Computed values

Calculations on β-AgI with DFT (PBEsol) yield a minimum optical phonon frequency ω_min at the Γ point (imaginary modes negative) of 20.49 cm⁻¹.
Calculations on Rb₂PdF₆ (space group Fm-3m) with DFT (PBEsol) yield a minimum optical phonon frequency ω_min at the Γ point (imaginary modes negative) of 56.34 cm⁻¹.
Calculations on fluorite-type PtGa₂ (+1.12% shear deformation between [110] and [001]) with r2SCAN meta-GGA yield a minimum optical phonon frequency ω_min at the Γ point (imaginary modes negative) of 164.2 cm⁻¹.
With DFT-LDA, we obtain for Zn₂Pb (space group Fm-3m) a minimum optical phonon frequency ω_min at the Γ point (imaginary modes negative) of 100.5 cm⁻¹.